Calculated properties

## ZrN(100) [Fm-3m] contact on KI(100) [Fm-3m]
r²SCAN+rVV10 with HSE06 band edges results
remark: this method failed a lab check: a barrier's change between two metals on one substrate
φBn: 0.30 eV
φBp: 4.41 eV

## Ce2SnO2 [No. 139]
r2SCAN results
log-log slope of magnetic moment versus volume: 1.23
bulk modulus of elasticity: 57.9 GPa

## KSnP [No. 186]
r²SCAN+rVV10 results
hull distance: 0.0 meV atom⁻¹
atomisation energy per atom: 3.11 eV per atom
volumetric mass density: 3.60 g/cc
heat of formation with spin-orbit effects included: -0.464 eV per atom

## Ta6Ni16Ge3Si4 [No. 139], (110) surface plane, no spin
r2SCAN results
electron work function: 4.84 eV

## TiCoNiRh [Pmmm]
r2SCAN results
formation energy: -0.46 eV per atom

## RbLiCdF6 [No. 149]
PET-MAD-S 1.6 (machine-learned potential) results
Voigt–Reuss–Hill shear modulus: 11.40 GPa
Young's modulus (Voigt–Reuss–Hill average): 29.69 GPa
elastic constant C11: 41.88 GPa
elastic constant C12: 19.95 GPa
elastic constant C13: 15.54 GPa
elastic constant C33: 39.77 GPa

## NiSb2(101) [Pnnm]/As2Se3(010) [P21/c] stack
r²SCAN+rVV10 results
minimum interfacial distance: 2.76 angstrom
interfacial dipole: 0.0680 eV

## MgIr2Ge [No. 225]
r2SCAN results
computed bandgap energy: 0.00 eV

## stannite-type CuZn2InSe4
r2SCAN results
longitudinal piezoelectric e constant maximised over direction: 0.06 C/m2
piezoelectric coefficient d33 maximized over crystal orientation: 0.8 pC/N
largest shear piezoelectric modulus d: 2.4 pC/N
hydrostatic charge coefficient dh (absolute value): 0.0 pC/N
maximum longitudinal g coefficient: 8.5 mV m/N
largest electromechanical coupling k_t²: 0.0 %

## C9H6O [P212121]
r²SCAN+rVV10 results
G: 5.2 GPa
tensile modulus: 13.7 GPa
Poisson ratio (ν): 0.33
volumetric mass density: 1.35 g/cc
bulk modulus of elasticity: 10.9 GPa
universal anisotropy index A^U: 6.5

## In4GaP5 [No. 82]
MACE-MPA-0 (machine-learned potential) results
wavenumber of the lowest-lying optical phonon at the Brillouin zone centre (negative if imaginary): 75.11 1/cm

## Zn3GaN3 [No. 194]
r2SCAN results
net spin moment: 0.00 Bohr magnetons per atom

## δ-Al3Ni2, +2.25% shear strain between [0001] and [11-20]
PBEsol results
wavenumber of the lowest-lying optical phonon at the Brillouin zone centre (negative if imaginary): 201.5 1/cm

## Cu2FeGaO4 [No. 164]
r²SCAN+U results
largest spin magnetic moment in an atom-centered sphere: 3.98 μ_B

## TiCoCu [No. 107], +2.4% biaxial strain in the (001) plane, other dimensions held
r²SCAN-L results
density of states N(E) averaged over approximately EF ± 0.2 eV: 0.724 states/eV per atom
⟨vF⟩: 2.281 10⁵ m/s
spin polarization ratio near the Fermi energy: -43.14 %
maximum spin magnetic moment on a single atom: 0.907 μ_B

## MnCoB2 [No. 26], at 6 GPa
MACE-MPA-0 (machine-learned potential) results
mean atomic volume: 7.7 Å³/atom

## In3AlN4 [No. 8], N-on-In antisite defect, site 2a at 0 0 0
HSE06 results
remark: further charges may be stable
double donor level (1+/2+) above Ev: 0.98 eV
double donor level (1+/2+) below Ec: 0.43 eV

## KAsN2 [No. 227]
r²SCAN+rVV10 results
CBM effective mass: 0.25 m_e

## EuPdPt [Imma]
r2SCAN results
hyperbolic bandwidth: 0.00 eV
⟨ε2^inter⟩ (800–2500 nm): 32

## C13H10N4O5 [No. 5], at 1.5 GPa
HSE06+D3(BJ) results
computed bandgap energy: 2.74 eV

## RbAuCl3 [No. 139]
HSEsol results
computed bandgap energy: 1.33 eV

## half-Heusler YNiBi, -2% biaxial strain in the (001) plane
GW (G0W0@PBE) results
computed smallest direct gap: 0.992 eV

## GdPtGe2 [Immm]
r2SCAN results
largest spin magnetic moment in an atom-centered sphere: 7.11 μ_B

## GeP3 [No. 25]
r2SCAN results
volume-specific absorption cross-section σ_abs/V of a small sphere in H₂O (400–700 nm): 8.5 μm²/μm³
volume-specific absorption cross-section σ_abs/V of a small sphere in H₂O (700–1350 nm): 1.9 μm²/μm³